Computed values

r²SCAN run on NaZnAsO4 (I-4) (remark: doubtful: two programs disagree under PBEsol) finished: hole mass (harmonic mean over directions) = 5.818 m_e
r²SCAN+D3(BJ) run on triclinic magnesium pyrovanadate, (001) biaxial strain, ε = -3% (remark: doubtful) finished: hole mass (harmonic mean over directions) = 3.933 m_e
SCAN+rVV10 run on lithium aluminum telluride (No. 164) finished: hole mass (harmonic mean over directions) = 0.344 m_e
LDA run on RbPbRhF6 (No. 216), P = 4 GPa (remark: doubtful) finished: hole mass (harmonic mean over directions) = 4.243 m_e